Calculated properties

We ran PBEsol+SOC on monoclinic NbWSe₄ [No. 6] and found that its density of states within about 0.2 eV of the Fermi energy is 0.499 states/eV per atom. When non-crystalline As₁₄Ge₅Sb₂₈Se₅₃ is calculated with r²SCAN with HSE06's shift (remark: a learned potential made the glass; this method failed a lab check: Tauc gap, between like materials), the theoretical optical band gap Eg from the Tauc plot is 1.265 eV. We ran r²SCAN on monoclinic UO₂(IO₃)₂ [No. 14] and found that its bulk modulus K is 27 GPa. When monoclinic Y₄RuAu [No. 15] is calculated with r²SCAN, the stiffness coefficient c11 is 90.8 GPa, the stiffness coefficient c12 is 52.2 GPa, the stiffness coefficient c13 is 39.9 GPa, the stiffness coefficient c22 is 97.1 GPa, the stiffness coefficient c23 is 35.5 GPa and the stiffness coefficient c33 is 97.9 GPa. We ran r²SCAN+rVV10 on orthorhombic Rb₂TiVS₄ [No. 70] and found that its distance between the nearest titanium and sulfur atoms is 2.30 angstrom, its distance between the nearest vanadium and sulfur atoms is 2.30 angstrom and its distance between the nearest rubidium and sulfur atoms is 3.48 angstrom. When tetragonal Rb₃Ca₂Br₇ [No. 139] is calculated with r²SCAN+rVV10, the number of 4p electrons per rubidium atom in filled states is 6.0, the centroid of the occupied Rb 4p PDOS (E_VBM = 0) is -9.37 eV, the number of 4p electrons per bromine atom in filled states is 5.8 and the centroid of the occupied Br 4p PDOS (E_VBM = 0) is -1.08 eV. When orthorhombic BeCd₃Se₂Te₂ [No. 25] is calculated with r²SCAN, the lowest q = 0 optical phonon frequency ν_opt (minus sign if imaginary) is 29.76 cm-1. We ran r²SCAN on tetragonal SrScGe [No. 129] and found that its absorption cross section per unit volume of a small sphere in water from 400 to 700 nm is 14 μm²/μm³ and its absorption cross section per unit volume of a small sphere in water from 700 to 1350 nm is 3.6 μm²/μm³. We ran r²SCAN on orthorhombic Sr₃AgAu₂ [No. 65] and found that its Im ε_inter at ħω = 0.5 eV is 12, its Im ε_inter at ħω = 0.75 eV is 4.1, its Im ε_inter at ħω = 1 eV is 4.0, its Im ε_inter at ħω = 1.25 eV is 4.4, its Im ε_inter at ħω = 1.5 eV is 4.4 and its Im ε_inter at ħω = 2 eV is 6.4. We ran r²SCAN on tetragonal ScNi₂Zn₄ [No. 139] and found that its Im ε_inter at ħω = 3 eV is 15 and its Im ε_inter at ħω = 5 eV is 8.3. When orthorhombic LiNiCo₂F₈ [No. 65] is calculated with r²SCAN+U, the Re εr at 633 nm wavelength is 2.4 and the Im(ε) at 633 nm is 0.43. When a (111)-oriented surface of antiperovskite Mn₃NiN (N termination above Mn₃Ni) is calculated with r²SCAN, the electron work function is 5.3 eV. We ran r²SCAN on orthorhombic Sr₄AgZn₃ [No. 25] and found that its orbital-resolved DOS at EF for Sr 4d (eV⁻¹ per Sr atom) is 0.89, its orbital-resolved DOS at EF for Ag 4d (eV⁻¹ per Ag atom) is 0.027 and its orbital-resolved DOS at EF for Zn 3d (eV⁻¹ per Zn atom) is 0.005. When orthorhombic Li₅MgVNiAs₄ [No. 23] is calculated with r²SCAN+rVV10, the mean atomic volume is 17 Å³ per atom. We ran r²SCAN+U+rVV10 on triclinic C₁₂H₂₄Ba₂Cl₂N₄NiO₁₈ [No. 2] and found that its volume magnetization μ0M is 0.035 T. When monoclinic RbK₃Mg₂Sn₂ [No. 6] is calculated with r²SCAN, the electron DOS effective mass is 0.59 mₑ, the conduction band effective density of states Nc at 300 K is 1.1e+19 cm^-3, the energy separation to the next conduction band is 0.08 eV, the hole effective mass is 1.1 mₑ, the DOS effective mass m*_DOS (holes) is 1.4 mₑ and the NV (300 K) is 4.2e+19 cm^-3.